Simulation summary

KPbCr2F9 in Pnma by r2SCAN+U → gap slope with pressure 10.3 meV/GPa, calculated gap slope with log volume -0.53 eV, calculated least direct gap slope with log volume -0.54 eV, log moment slope with log volume 0.04, hydrostatic bulk modulus 51.7 GPa
NiFeO3 in R3 by r2SCAN+U → gap slope with pressure 14.8 meV/GPa, calculated gap slope with log volume -2.77 eV, calculated least direct gap slope with log volume -2.83 eV, log moment slope with log volume 0.48, hydrostatic bulk modulus 187 GPa
RbPt2S3 in R-3m by DFT-r2SCAN → gap slope with pressure -26.7 meV/GPa, calculated gap slope with log volume 0.84 eV, calculated least direct gap slope with log volume 1.02 eV, hydrostatic bulk modulus 31.6 GPa
Mn3Si2Te6 in P-31c by r2SCAN+rVV10 → gap slope with pressure -77.7 meV/GPa, calculated gap slope with log volume 2.97 eV, calculated least direct gap slope with log volume 3.04 eV, log moment slope with log volume 0.18, hydrostatic bulk modulus 38.2 GPa
Pb5V3O12Cl in P63/m by DFT-r2SCAN → gap slope with pressure -61.7 meV/GPa, calculated gap slope with log volume 3.04 eV, calculated least direct gap slope with log volume 3.91 eV, hydrostatic bulk modulus 49.2 GPa
Ba3Sr3As2P4 in P-62m by r2SCAN+rVV10 → gap slope with pressure 20.9 meV/GPa, calculated gap slope with log volume -0.92 eV, calculated least direct gap slope with log volume 0.07 eV, hydrostatic bulk modulus 44.0 GPa
CdSO4·H2O in P21/c by DFT-r2SCAN → gap slope with pressure 94.6 meV/GPa, calculated gap slope with log volume -3.40 eV, calculated least direct gap slope with log volume -3.40 eV, hydrostatic bulk modulus 36.0 GPa
SrPd(SeO3)2 in C2/c by DFT-r2SCAN → gap slope with pressure -6.5 meV/GPa, calculated gap slope with log volume 0.30 eV, calculated least direct gap slope with log volume 0.51 eV, hydrostatic bulk modulus 45.3 GPa
BiSb3O9 in P21/m by DFT-r2SCAN → gap slope with pressure 54.4 meV/GPa, calculated gap slope with log volume -7.60 eV, calculated least direct gap slope with log volume -7.99 eV, hydrostatic bulk modulus 140 GPa
Sn2H3CPO3Cl2 in P-1 by r2SCAN+rVV10 → gap slope with pressure -128 meV/GPa, calculated gap slope with log volume 2.15 eV, calculated least direct gap slope with log volume 2.02 eV, hydrostatic bulk modulus 16.8 GPa
cesium sulfamate in Pnma by DFT-r2SCAN → gap slope with pressure 232 meV/GPa, calculated gap slope with log volume -4.09 eV, calculated least direct gap slope with log volume -3.78 eV, hydrostatic bulk modulus 17.7 GPa
CaY2BiO6 in R3 by DFT-r2SCAN → gap slope with pressure 2.8 meV/GPa, calculated gap slope with log volume -0.32 eV, calculated least direct gap slope with log volume -0.23 eV, log moment slope with log volume 0.28, hydrostatic bulk modulus 117 GPa
Ca2FeO3Br in P4/nmm by r2SCAN+U+rVV10 → gap slope with pressure -6.0 meV/GPa, calculated gap slope with log volume 0.26 eV, calculated least direct gap slope with log volume 0.16 eV, log moment slope with log volume 0.03, hydrostatic bulk modulus 43.2 GPa
Na8Cu5O10 in Cm by DFT-r2SCAN → gap slope with pressure -0.3 meV/GPa, calculated gap slope with log volume 0.02 eV, calculated least direct gap slope with log volume 0.06 eV, log moment slope with log volume 0.07, hydrostatic bulk modulus 63.1 GPa
selenium monosulfide in P1 by r2SCAN+rVV10 → gap slope with pressure -195 meV/GPa, calculated gap slope with log volume 2.43 eV, calculated least direct gap slope with log volume 2.72 eV, hydrostatic bulk modulus 12.5 GPa
ferrobustamite (Ca5FeSi6O18) by r2SCAN+U → gap slope with pressure 1.9 meV/GPa, calculated gap slope with log volume -0.20 eV, calculated least direct gap slope with log volume -0.16 eV, log moment slope with log volume -0.01, hydrostatic bulk modulus 104 GPa